DFT results

[r2SCAN] hexagonal InSrSi (#194): E above hull = 76 meV atom⁻¹, cohesive energy E_c = 3.40 eV atom⁻¹, density of states at the Fermi level = 0.31 per eV per atom, band-structure Sommerfeld coefficient γ_band = 2.22 mJ/(mol K²), density = 4.63 g cm⁻³
[r2SCAN] monoclinic Rh3Mg2O8 (#12): E above hull = 106 meV atom⁻¹, cohesive energy E_c = 4.74 eV atom⁻¹, density of states at the Fermi level = 0.36 per eV per atom, band-structure Sommerfeld coefficient γ_band = 11.0 mJ/(mol K²), density = 5.51 g cm⁻³
[r2SCAN] hexagonal Mn6Si2B (#189): E above hull = 38 meV atom⁻¹, cohesive energy E_c = 4.19 eV atom⁻¹, density of states at the Fermi level = 0.44 per eV per atom, band-structure Sommerfeld coefficient γ_band = 9.36 mJ/(mol K²), density = 6.12 g cm⁻³
[r²SCAN+U] monoclinic Ti6Ba2O13 (#12): vibrational contribution to the entropy at 50 K = 25 J/(mol K), vibrational contribution to the entropy at 100 K = 94 J/(mol K), vibrational contribution to the entropy at 200 K = 258 J/(mol K), vibrational contribution to the entropy at 298 K = 403 J/(mol K), vibrational contribution to the entropy at 600 K = 720 J/(mol K), vibrational contribution to the entropy at 1000 K = 976 J/(mol K)
[r²SCAN+rVV10] rhombohedral Y3N2 (#166): E above hull = 32 meV atom⁻¹, cohesive energy E_c = 6.12 eV atom⁻¹, density of states at the Fermi level = 0.39 per eV per atom, band-structure Sommerfeld coefficient γ_band = 4.60 mJ/(mol K²), density = 5.34 g cm⁻³
[PBEsol+DMFT] tetragonal Ru3NbTaTi (#99): electronic heat capacity coefficient = 13.452 mJ/(mol K²)
[r2SCAN] tetragonal SnIrRhHf (#119): E above hull = 52 meV atom⁻¹, cohesive energy E_c = 6.32 eV atom⁻¹, density of states at the Fermi level = 0.16 per eV per atom, band-structure Sommerfeld coefficient γ_band = 1.48 mJ/(mol K²), density = 14.65 g cm⁻³, E_form (SOC) = -0.770 eV atom⁻¹
[r2SCAN] tetragonal AlInSc6 (#123): E above hull = 27 meV atom⁻¹, cohesive energy E_c = 4.08 eV atom⁻¹, density of states at the Fermi level = 0.67 per eV per atom, band-structure Sommerfeld coefficient γ_band = 12.64 mJ/(mol K²), density = 3.79 g cm⁻³
[PET-MAD, harmonic, at constant volume, on a structure that the potential relaxed and DFT didn't] trigonal GaNiTe2 (#156): harmonic heat capacity at 298 K by a learned potential = 95.6 J/(mol K)
[PBEsol+DMFT] YRuSi (P4/nmm): electronic heat capacity coefficient = 4.602 mJ/(mol K²)
[PBEsol+DMFT] Hf3MoN3 (R3m): electronic heat capacity coefficient = 11.606 mJ/(mol K²)
[r2SCAN] tetragonal In2AuCo2Sc5 (#127): E above hull = 105 meV atom⁻¹, cohesive energy E_c = 4.22 eV atom⁻¹, density of states at the Fermi level = 0.54 per eV per atom, band-structure Sommerfeld coefficient γ_band = 12.6 mJ/(mol K²), density = 6.54 g cm⁻³, E_form (SOC) = -0.451 eV atom⁻¹
[r2SCAN] Sc6SiTe2 (Pnma): E above hull = 0.0 meV atom⁻¹, cohesive energy E_c = 4.58 eV atom⁻¹, density of states at the Fermi level = 0.58 per eV per atom, band-structure Sommerfeld coefficient γ_band = 12.33 mJ/(mol K²), density = 4.47 g cm⁻³, E_form (SOC) = -0.869 eV atom⁻¹
[r2SCAN] CrSi (P4/nmm): E above hull = 97 meV atom⁻¹, cohesive energy E_c = 4.22 eV atom⁻¹, density of states at the Fermi level = 0.29 per eV per atom, band-structure Sommerfeld coefficient γ_band = 1.38 mJ/(mol K²), density = 5.75 g cm⁻³ [expt.: CrSi (B20, P213): density = 5.38 g/cm³]
[PBEsol+DMFT] Y2RuSi (Amm2): electronic heat capacity coefficient = 5.900 mJ/(mol K²)
[r²SCAN+rVV10] monoclinic AlFeSb6 (#12): E above hull = 116 meV atom⁻¹, cohesive energy E_c = 3.14 eV atom⁻¹, density of states at the Fermi level = 0.33 per eV per atom, band-structure Sommerfeld coefficient γ_band = 6.32 mJ/(mol K²), density = 6.49 g cm⁻³, E_form (SOC) = 0.046 eV atom⁻¹
[PBEsol+DMFT] orthorhombic In3Nb2HfTi6 (#65): electronic heat capacity coefficient = 40.15 mJ/(mol K²)
[r2SCAN] SrMg5In7 (Imm2): E above hull = 38 meV atom⁻¹, cohesive energy E_c = 2.30 eV atom⁻¹, density of states at the Fermi level = 0.35 per eV per atom, band-structure Sommerfeld coefficient γ_band = 10.5 mJ/(mol K²), density = 5.20 g cm⁻³
[r2SCAN] ScPdPtAg (Pmmm): E above hull = 33 meV atom⁻¹, cohesive energy E_c = 4.96 eV atom⁻¹, density of states at the Fermi level = 0.15 per eV per atom, band-structure Sommerfeld coefficient γ_band = 1.44 mJ/(mol K²), density = 11.58 g cm⁻³, E_form (SOC) = -0.775 eV atom⁻¹
[r2SCAN] orthorhombic Co2TaHf (#63): E above hull = 30 meV atom⁻¹, cohesive energy E_c = 6.22 eV atom⁻¹, density of states at the Fermi level = 0.56 per eV per atom, band-structure Sommerfeld coefficient γ_band = 5.28 mJ/(mol K²), density = 13.09 g cm⁻³, E_form (SOC) = -0.288 eV atom⁻¹
[r2SCAN] cubic IrRhMg6Sr2 (#225): E above hull = 36 meV atom⁻¹, cohesive energy E_c = 2.90 eV atom⁻¹, density of states at the Fermi level = 0.46 per eV per atom, band-structure Sommerfeld coefficient γ_band = 10.8 mJ/(mol K²), density = 3.97 g cm⁻³, E_form (SOC) = -0.250 eV atom⁻¹
[PET-MAD, harmonic, at constant volume, on a structure that the potential relaxed and DFT didn't] orthorhombic TiPd2TlO5 (#47): harmonic heat capacity at 298 K by a learned potential = 178.2 J/(mol K)
[r2SCAN] MoFe2Ni (I-4m2): E above hull = 204 meV atom⁻¹, cohesive energy E_c = 4.76 eV atom⁻¹, density of states at the Fermi level = 0.59 per eV per atom, band-structure Sommerfeld coefficient γ_band = 5.52 mJ/(mol K²), density = 9.08 g cm⁻³
[r2SCAN] amorphous Cu64La23Ti13 (remark: a learned potential made the glass): phonon contribution to the entropy at 300 K = 4.86 k_B per atom, zero-point energy (ZPE) = 24.4 meV atom⁻¹
[r2SCAN] orthorhombic Ga2Ag5Ca (#71): E above hull = 82 meV atom⁻¹, cohesive energy E_c = 2.91 eV atom⁻¹, density of states at the Fermi level = 0.36 per eV per atom, band-structure Sommerfeld coefficient γ_band = 6.88 mJ/(mol K²), density = 7.64 g cm⁻³
[r2SCAN] tetragonal PtPd9Sb2 (#123): E above hull = 37 meV atom⁻¹, cohesive energy E_c = 4.24 eV atom⁻¹, density of states at the Fermi level = 0.59 per eV per atom, band-structure Sommerfeld coefficient γ_band = 16.7 mJ/(mol K²), density = 12.23 g cm⁻³, E_form (SOC) = -0.267 eV atom⁻¹
[r²SCAN+rVV10] orthorhombic Zn2La5O2 (#46): E above hull = 74 meV atom⁻¹, cohesive energy E_c = 4.82 eV atom⁻¹, density of states at the Fermi level = 0.54 per eV per atom, band-structure Sommerfeld coefficient γ_band = 11.43 mJ/(mol K²), density = 6.09 g cm⁻³
[r2SCAN] La8Y2Mg (C2/m): E above hull = 70 meV atom⁻¹, cohesive energy E_c = 3.72 eV atom⁻¹, density of states at the Fermi level = 1.34 per eV per atom, band-structure Sommerfeld coefficient γ_band = 34.8 mJ/(mol K²), density = 5.49 g cm⁻³
[r2SCAN] monoclinic Ga3Nb4Ti2C3 (#15): E above hull = 0.0 meV atom⁻¹, cohesive energy E_c = 6.25 eV atom⁻¹, density of states at the Fermi level = 0.33 per eV per atom, band-structure Sommerfeld coefficient γ_band = 9.2 mJ/(mol K²), density = 6.99 g cm⁻³
[r2SCAN] Na3LiZnTeO6 (C2): constant-volume heat capacity at 50 K = 26 J/(mol K), constant-volume heat capacity at 100 K = 92 J/(mol K), constant-volume heat capacity at 200 K = 190 J/(mol K), constant-volume heat capacity at 298 K = 236 J/(mol K), constant-volume heat capacity at 600 K = 281 J/(mol K), constant-volume heat capacity at 1000 K = 293 J/(mol K)
[r2SCAN] tetragonal RuCoBaAs2 (#119): E above hull = 13 meV atom⁻¹, cohesive energy E_c = 4.47 eV atom⁻¹, density of states at the Fermi level = 0.44 per eV per atom, band-structure Sommerfeld coefficient γ_band = 5.15 mJ/(mol K²), density = 7.24 g cm⁻³
[r2SCAN] tetragonal Sn3Ni12Nb (#123): E above hull = 0.0 meV atom⁻¹, cohesive energy E_c = 4.68 eV atom⁻¹, density of states at the Fermi level = 0.23 per eV per atom, band-structure Sommerfeld coefficient γ_band = 8.6 mJ/(mol K²), density = 9.64 g cm⁻³, E_form (SOC) = -0.173 eV atom⁻¹